LaAcTh4 (P3m1)
functional: r²SCAN+rVV10
unit cell volume (Z = 1): 202.3 Å³

MnCoAs (F-43m)
functional: PET-OMat-S (machine-learned potential)
unit cell volume: 167.8 Å³
number of formula units Z: 4